{"formula": "Ga2SBr2", "sg": "P21/m", "xc": "r2SCAN+rVV10", "unsigned quadrupole coupling constant (QCC) of S [MHz]": 21.8, "highest S NQR frequency [MHz]": 11.3}
{"formula": "MoNdBO₆", "sg": "P2₁/c", "xc": "r2SCAN+D4", "theoretical density [g/cm³]": 5.18, "energy relative to competing phases [meV per atom]": 13}
{"formula": "SrHf₀.₈₇₅Sn₀.₁₂₅O₃", "sg": "I4/mcm", "case": "substitutionally disordered alloy", "xc": "r2SCAN meta-GGA", "remark": "The cell didn't keep the structure that is given, since the atoms of one kind of site moved 0.33 Å together, so its values are those of a distorted form", "V/N [Å³/atom]": 13.6}
{"formula": "RhBaNaH₆", "sg": "F-43m", "xc": "HSE06 hybrid DFT", "computed VBM–CBM gap [eV]": 4.37}
{"formula": "Au₅Eu", "sg": "P6/mmm", "xc": "r2SCAN meta-GGA", "nearest-neighbour Au–Au distance [angstrom]": 2.80, "minimum Eu–Au interatomic distance [angstrom]": 3.23}
{"formula": "Bi4MgO8", "sg": "P-1", "case": "holes", "xc": "HSE06 + SOC", "thermopower at 900 K for a doping level of 1e+18 cm⁻³ [μV K⁻¹]": 763, "thermopower at 900 K for a doping level of 1e+19 cm⁻³ [μV K⁻¹]": 566, "thermopower at 900 K for a doping level of 1e+20 cm⁻³ [μV K⁻¹]": 368, "thermopower at 900 K for a doping level of 1e+21 cm⁻³ [μV K⁻¹]": 175}
{"formula": "amorphous 37.9La₂O₃-62.1SiO₂ (mol%)", "xc": "r2SCAN+rVV10", "remark": "a learned potential made the glass; this method failed its lab check; its conductivities tend to be low", "kAF (T = 100 K) [W/(m K)]": 0.355, "kAF (T = 150 K) [W/(m K)]": 0.460, "kAF (T = 200 K) [W/(m K)]": 0.531, "kAF (T = 250 K) [W/(m K)]": 0.580, "kAF (T = 400 K) [W/(m K)]": 0.662, "kAF (T = 500 K) [W/(m K)]": 0.690}
{"formula": "K2TeF7", "sg": "C2/c", "xc": "r2SCAN meta-GGA", "electron effective mass [m_e]": 16.00}
{"formula": "MoTeSe", "sg": "R3m", "xc": "r2SCAN+rVV10", "Pugh's ratio B/G": 1.43, "longitudinal wave speed cL [km/s]": 3.46, "shear sound velocity [km/s]": 2.08, "average sound speed v_avg [km/s]": 2.30, "Debye characteristic temperature [K]": 241, "minimum lattice thermal conductivity κ_min [W/(m K)]": 0.52}
{"formula": "Y2MgGe2", "sg": "P4/mbm", "case": "electrons", "xc": "HSE06 + SOC", "thermopower at 300 K for a doping level of 1e+18 cm⁻³ [μV K⁻¹]": 1, "thermopower at 300 K for a doping level of 1e+19 cm⁻³ [μV K⁻¹]": 1, "thermopower at 300 K for a doping level of 1e+20 cm⁻³ [μV K⁻¹]": 1, "thermopower at 300 K for a doping level of 1e+21 cm⁻³ [μV K⁻¹]": 3}
{"formula": "TiFeLaCaO₆", "sg": "Pc", "xc": "r2SCAN+U", "average on-site force constant of Ca [N/m]": 105, "average on-site force constant of La [N/m]": 187, "average on-site force constant of Fe [N/m]": 241, "average on-site force constant of Ti [N/m]": 328, "average on-site force constant of O [N/m]": 171}
{"formula": "KHI₂", "sg": "I4/mcm", "xc": "SevenNet-0 (machine-learned potential)", "incompressibility [GPa]": 8}
{"formula": "delta-gallia", "xc": "r2SCAN meta-GGA", "Vzz(O) [×10²¹ V/m²]": -2.64, "O-site field-gradient asymmetry parameter": 0.38, "unsigned quadrupole coupling constant (QCC) of O [MHz]": 1.63, "highest O NQR frequency [MHz]": 0.477}
{"formula": "ZnAg₂GeTe₄", "sg": "I-42m", "xc": "Boltzmann equation in r2SCAN+rVV10", "fraction of the phonon thermal conductivity carried by interband tunneling at 300 K (r2SCAN BTE) [%]": 7.78, "mean fractional phonon linewidth at T = 300 K from r²SCAN Boltzmann transport calculations [%]": 4.31}
{"formula": "ZrHf₃N₃", "sg": "I-43m", "xc": "r2SCAN meta-GGA", "formation enthalpy [eV/atom]": -1.65}
{"formula": "Zn₂Ru₃Nb₂", "sg": "C2/m", "xc": "r2SCAN meta-GGA", "mean imaginary part of the interband dielectric function from 800 to 2500 nm": 29}
{"formula": "monoclinic Cu₆La", "xc": "r2SCAN meta-GGA", "shear modulus [GPa]": 30.0, "modulus of elasticity in tension [GPa]": 82.2, "Poisson's coefficient ν": 0.37, "theoretical density [g/cm³]": 8.28, "bulk modulus B [GPa]": 105}
{"formula": "UK₂As₂Se₆", "sg": "P-1", "xc": "r2SCAN+rVV10", "computed VBM–CBM gap [eV]": 0.84}
{"formula": "AuLaOS", "sg": "Cmme", "case": "300 K", "xc": "r2SCAN meta-GGA", "κph ∥ a [W/(m K)]": 4.5, "κL,b [W/(m K)]": 5.8, "LTC along the c-axis [W/(m K)]": 1.9}
{"formula": "AgPt₄Pd₅", "sg": "P4/mmm", "xc": "r2SCAN meta-GGA", "colour parameter L*": 88, "colour parameter a*": 1, "CIELAB yellow-blue coordinate b*": 4, "C* (CIELAB color)": 5}
{"formula": "Al₃FeSc₃Ge₂", "sg": "P-62m", "xc": "r2SCAN meta-GGA", "shear modulus [GPa]": 83, "modulus of elasticity in tension [GPa]": 197}
{"formula": "MgCdHg2Se4", "sg": "P3m1", "case": "-1% biaxial strain in the (0001) plane", "xc": "DFT (PBEsol)", "V/N [Å³/atom]": 27.8}
{"formula": "Co₃CaAs₂", "sg": "C2/m", "xc": "r2SCAN meta-GGA", "Ca 3d projected DOS at the Fermi level (states/eV per Ca atom)": 0.19, "Co 3d projected DOS at the Fermi level (states/eV per Co atom)": 0.67, "As 4s projected DOS at the Fermi level (states/eV per As atom)": 0.019, "As 4p projected DOS at the Fermi level (states/eV per As atom)": 0.28}
{"formula": "BiY₃O₃", "sg": "C2/m", "case": "holes", "xc": "r2SCAN + SOC", "remark": "The undoped crystal's own electrons and holes change the coefficient by 10 μV/K or more up to 10¹⁹ per cm³ at 600 K and up to 10¹⁹ at 900 K, and the second set's often at heavier doping and lower temperature too. Those values hang on the gap, and on giving electrons and holes the same relaxation time. r2SCAN usually makes a gap too narrow. HSE06 gives these bands a gap of 0.70 eV", "(PF/τ)_max (300 K) [×10¹⁰ W/(m K² s)]": 18, "(PF/τ)_max (600 K) [×10¹⁰ W/(m K² s)]": 43, "(PF/τ)_max (900 K) [×10¹⁰ W/(m K² s)]": 65}
{"formula": "sulvanite copper tantalum telluride(100) surface", "xc": "RPBE", "Ead of O using RPBE [eV]": 1.18, "RPBE-calculated adsorption energy E_ads for CO [eV]": -1.16, "RPBE adsorption energy of O relative to that of CO [eV]": 2.34}
{"formula": "P-3m1 ZrTe₂(0001)/I4₁/amd BaCu₂O₂(100)", "xc": "r2SCAN+rVV10 with HSE06 band edges", "remark": "this method failed a lab check: a barrier's change between two metals on one substrate", "electron barrier height [eV]": 1.77, "hole barrier height [eV]": 0.815}
{"formula": "La₃N₂Se", "sg": "P-3m1", "xc": "r2SCAN meta-GGA", "ρ × λ (worst axis) [×10⁻¹⁶ Ω m²]": 285}
{"formula": "CdHgSBr", "sg": "Cmmm", "observed": "CdHgSBr (orthorhombic): band gap = 2.41 eV", "xc": "optB88-vdW", "computed VBM–CBM gap [eV]": 0.00}
{"formula": "PtSnHfSe₆", "sg": "Cm", "xc": "MACE-MPA-0+D3(BJ) (machine-learned potential)", "incompressibility [GPa]": 39}
{"formula": "Y₈C₃NS₄", "sg": "R-3m", "xc": "r2SCAN meta-GGA", "mean Bader charge on yttrium atoms [e]": 1.86, "mean Bader charge on carbon atoms [e]": -2.30, "mean Bader charge on nitrogen atoms [e]": -2.00, "mean Bader charge on sulfur atoms [e]": -1.50}
{"formula": "In₄La₅Ge", "sg": "P4/mmm", "xc": "r2SCAN meta-GGA", "mean Bader charge on lanthanum atoms [e]": 1.21, "mean Bader charge on indium atoms [e]": -1.13, "mean Bader charge on germanium atoms [e]": -1.50}
{"formula": "FrBe₂BO₃F₂", "sg": "R32", "xc": "r2SCAN meta-GGA", "electron effective mass [m_e]": 0.46}